First-principles data

compound & space group & theory & frequency ω of the strongest infrared-active mode [cm^-1] & IR intensity of the most intense mode [km/mol] & infrared intensity sum [km/mol] & highest polar longitudinal optical phonon frequency [cm^-1] \\
\hline
Ag2CdGeS4 & Pmn21 & r2SCAN meta-GGA & 357 & 359 & 1905 & 402 \\
NaAs & P21/c & r2SCAN meta-GGA & 131 & 50.6 & 234 & 233 \\
rhombohedral NaAsF6 & - & r2SCAN meta-GGA & 676 & 615 & 1465 & 745 \\
Ca4N2S & Cmcm & r2SCAN meta-GGA & 257 & 1972 & 6143 & 538 \\
ZnC8O4F4·4H2O & P-1 & r2SCAN+rVV10 and r2SCAN & 3050 & 4693 & 20677 & 3758 \\
GaPSe2S2 & P1 & r2SCAN+rVV10 and r2SCAN & 522 & 399 & 1864 & 547 \\
pyrochlore La2Sn2O7 & - & r2SCAN meta-GGA & 343 & 4736 & 8960 & 649 \\
Sr2HfRuO6 & I4/m & PBEsol+U & 577 & 4675 & 12915 & 730 \\
YAgSeS & P21 & r2SCAN meta-GGA & 210 & 265 & 1614 & 312 \\
BaCa2Bi2 & P-3m1 & r2SCAN+rVV10 and r2SCAN & 159 & 398 & 799 & 180 \\
alpha-CsHF2 & - & r2SCAN meta-GGA & 1343 & 3623 & 5216 & 1602 \\
alpha-CdSO4 & Pmn21 & r2SCAN meta-GGA & 1039 & 1073 & 3660 & 1230 \\